DFT results

| crystal | symmetry | case | method | result |
|---|---|---|---|---|
| Ag₃Te₂ | P2 | - | r2SCAN+rVV10 | density of states N(E) averaged over approximately E_F ± 0.4 eV 0.472 states/eV per atom |
| WAlSe₂S₂ | Cmmm | - | r2SCAN+SOC | density of states N(E) averaged over approximately E_F ± 0.4 eV 0.531 states/eV per atom |
| HfCoGe | Pnma | - | TM | density of states N(E) averaged over approximately E_F ± 0.4 eV 0.686 states/eV per atom |
| Fe₂AlSi | Fm3̄m | - | DFT-PBEsol | density of states N(E) averaged over approximately E_F ± 0.4 eV 0.812 states/eV per atom; Γ-point frequency of the computational cell's topmost phonon branch 411.3 cm-1 |
| Sc₅Ir₆Sn | C2/m | - | DFT-HSE06 | density of states N(E) averaged over approximately E_F ± 0.4 eV 0.219 states/eV per atom |
| Pd₅CdP | P4/mmm | - | LAK | density of states N(E) averaged over approximately E_F ± 0.4 eV 0.347 states/eV per atom |
| Nb₅Se₄ | I4/m | Fe_Nb (7-fold site), 1 in 15 | DFT-r2SCAN | density of states N(E) averaged over approximately E_F ± 0.4 eV 0.500 states/eV per atom; spin polarisation of the electronic states near the Fermi level -9.23 %; total spin moment m_s of the cell 3.295 μ_B; largest single-site spin moment (m_max) 2.976 μ_B |
| MoRuCoSi₃ | Pmm2 | - | BEEF-vdW | density of states N(E) averaged over approximately E_F ± 0.4 eV 0.474 states/eV per atom |